DFT-PBEsol predicts that palladium antimonide (Pd7Sb) [Fm-3m] has a volume of 15 Å³ per atom.

r²SCAN+rVV10 predicts that rubidium potassium lead bromide (Rb2KPbBr6) [P21/c] has an energy above hull of 58 meV/atom, a cohesive energy of 2.94 eV/atom, a density of 4.02 g/cm³ and a formation energy with spin-orbit coupling of -1.454 eV/atom.

HSE06 with spin–orbit coupling gives valence-band holes in bismuth gallium oxide (BiGaO3) [P4mm] a highest power factor over relaxation time (300 K) of 11 ×10¹⁰ W/(m K² s), a highest power factor over relaxation time (600 K) of 33 ×10¹⁰ W/(m K² s) and a highest power factor over relaxation time (900 K) of 57 ×10¹⁰ W/(m K² s).

r²SCAN+rVV10 predicts that C6H4ClCu2N5 [Cc] has a field gradient Vzz (Cl) of -4.32 ×10²¹ V/m², a field gradient's asymmetry (Cl) of 0.79, a quadrupole coupling size (Cl) of 8.53 MHz and a highest NQR line (Cl) of 4.69 MHz.

r²SCAN+rVV10 predicts that C8H8B2F4 [P21/c] has an energy above hull of 71 meV/atom, a cohesive energy of 5.17 eV/atom and a density of 1.64 g/cm³.

r²SCAN+U gives barium indium plutonium oxide (Ba3In2PuO9) [P-3m1] an electrons per atom (filled shells, Ba 5p) of 5.9, a band centre from the valence band top (filled shells, Ba 5p) of -11.09 eV, an electrons per atom (filled shells, In 5s) of 0.6, a band centre from the valence band top (filled shells, In 5s) of -5.19 eV, an electrons per atom (filled shells, In 5p) of 0.8 and a band centre from the valence band top (filled shells, In 5p) of -3.27 eV.

DFT-r2SCAN predicts that the Ta-Fe-Ga compound Ta2Fe3Ga [P63/mmc] has a states at Fermi level with spin-orbit coupling of 0.64 per eV per atom.

DFT-HSE06 gives Ti(SO3)2 [Pa-3] (no spin) a volume of 14 Å³ per atom.

PBEsol+D3(BJ) gives ordered Cd0.6Hg0.4Se [R3m] a volume of 28 Å³ per atom.

DFT-r2SCAN gives manganese cobalt silicide (Mn2CoSi) [Pmmm] a site moments (Co) of 1.40 μB and a site moments (Si) of 0.04 μB.

DFT-r2SCAN gives TiEuO3Cl [C2/m] an elastic constant (C11) of 180 GPa, an elastic constant (C12) of 78.2 GPa, an elastic constant (C13) of 64.3 GPa, an elastic constant (C22) of 198 GPa, an elastic constant (C23) of 51.7 GPa and an elastic constant (C33) of 115 GPa.

r²SCAN+rVV10 gives potassium uranium vanadium telluride (K3U2VTe6) [C2/m] a theoretical least direct gap of 0.23 eV.

r²SCAN with spin–orbit coupling gives negative charge carriers (e⁻) in beta-arsenic telluride [R-3m] (remark: The undoped crystal's own electrons and holes change the coefficient by 10 μV/K or more up to 10¹⁸ per cm³ at 300 K, up to 10¹⁹ at 600 K and up to 10²⁰ at 900 K, and the second set's often at heavier doping and lower temperature too. Those values hang on the gap, and on giving electrons and holes the same relaxation time. r2SCAN usually makes a gap too narrow. HSE06 gives these bands a gap of 0.38 eV) a highest power factor over relaxation time (600 K) of 72 ×10¹⁰ W/(m K² s) and a highest power factor over relaxation time (900 K) of 140 ×10¹⁰ W/(m K² s).

r²SCAN+U predicts that silver copper aluminum oxide (Ag2CuAlO4) [P2/m] has a largest spin moment within a sphere of 0.94 μB.

DFT-r2SCAN predicts that silver copper palladium fluoride (AgCu2PdF8) [C2/m] has a theoretical whole band gap of the insulating spin of 2.04 eV.

HSE06 with spin–orbit coupling predicts that valence-band holes in Ag5PO4Se [P4/nmm] has a Seebeck coefficient at 900 K (doping 1e+18 per cm³) of 717 μV/K, a Seebeck coefficient at 900 K (doping 1e+19 per cm³) of 520 μV/K, a Seebeck coefficient at 900 K (doping 1e+20 per cm³) of 324 μV/K and a Seebeck coefficient at 900 K (doping 1e+21 per cm³) of 143 μV/K.

DFT-r2SCAN gives Ti2Si2O7 [C2/m] a density of 3.61 g/cm³, an energy above competing phases of 39 meV/atom and a cohesive energy of 6.56 eV/atom.

DFT-r2SCAN predicts that Ca3Pd4Si4 [Immm] has a unscreened plasma energy of free electrons of 4.33 eV, a least unscreened plasma energy over polarisations of 3.14 eV, a lowest plasmon of 14.35 eV, a plasmonic quality −ε1/ε2 at 633 nm of 0.76, a sunlight absorbed by an opaque piece of 37 % and a daylight through a 10 nm film of 44 %.

DFT-r2SCAN predicts that stannite Cu2ZnGeS4 [I-42m] has a field gradient Vzz (S) of 12.5 ×10²¹ V/m², a field gradient's asymmetry (S) of 0.37, a quadrupole coupling size (S) of 21.0 MHz and a highest NQR line (S) of 10.7 MHz.

DFT-r2SCAN predicts that sodium barium aluminum hydride (NaBa2Al2H11) [I4/mmm] has a nearest neighbours (Al–H) of 1.64 Å, a nearest neighbours (Ba–H) of 2.69 Å and a nearest neighbours (Na–H) of 2.81 Å.

r²SCAN+rVV10 predicts that InGeSe3 [P-31m] (temp. 300 K) has a lattice thermal conductivity (a) of 4.5 W/(m K), a lattice thermal conductivity (b) of 4.5 W/(m K) and a lattice thermal conductivity (c) of 1.3 W/(m K).

DFT-r2SCAN gives Sr3B4H12O3 [Cmc21] an electron density of states mass of 0.83 m_e, an effective density of conduction states at 300 K of 1.9e+19 per cm³, a distance to the next conduction band of 0.32 eV, a hole mass of 3.5 m_e, a hole density of states mass of 3.2 m_e and an effective density of valence states at 300 K of 1.4e+20 per cm³.

DFT-r2SCAN gives Rb2Re3S6 [C2/c] an energy above hull of 0.0 meV/atom, a cohesive energy of 4.75 eV/atom, a density of 6.05 g/cm³ and a formation energy with spin-orbit coupling of -0.918 eV/atom.

r²SCAN+U shifted to the HSE06 gap predicts that Cr3(P2O7)2 [P-1] has a refractive index at 589 nm (at 32° from b) of 1.75, a refractive index at 589 nm (at 23° from a) of 1.77 and a refractive index at 589 nm (at 40° from c) of 1.79.